First-principles data

- triclinic Li6Co2OF11 [No. 1]: r²SCAN+U net magnetic moment μ 0.05 Bohr magnetons per atom
- rhombohedral Zr2IrCo [No. 166], +0.75% shear, axes [110] and [001]: BEEF-vdW net magnetic moment μ 0.00 Bohr magnetons per atom
- orthorhombic HoFeC2 [No. 38]: r2SCAN meta-GGA (remark: 4f moments left out) net magnetic moment μ 0.00 Bohr magnetons per atom
- monoclinic PdUS4 [No. 10]: r²SCAN+rVV10 net magnetic moment μ 0.00 Bohr magnetons per atom
- Zr5N4 [I4/m]: r2SCAN meta-GGA net magnetic moment μ 0.00 Bohr magnetons per atom
- orthorhombic CuMnVSe4 [No. 74]: r²SCAN+rVV10 net magnetic moment μ 0.72 Bohr magnetons per atom
- monoclinic MnNi4Al [No. 12]: r2SCAN meta-GGA net magnetic moment μ 0.00 Bohr magnetons per atom
- tetragonal V5Pd4Pt [No. 123]: r2SCAN meta-GGA net magnetic moment μ 0.00 Bohr magnetons per atom
- rhombohedral Ba6Ni3Sc2IrO18 [No. 166]: r²SCAN+U net magnetic moment μ 0.00 Bohr magnetons per atom
- tetragonal Ti9InGa2 [No. 123]: r2SCAN meta-GGA net magnetic moment μ 0.00 Bohr magnetons per atom
- monoclinic LiTiSi2O6 [No. 15]: r²SCAN+U net magnetic moment μ 0.10 Bohr magnetons per atom
- Ca2LuReO6 [P21/c]: r2SCAN meta-GGA net magnetic moment μ 0.00 Bohr magnetons per atom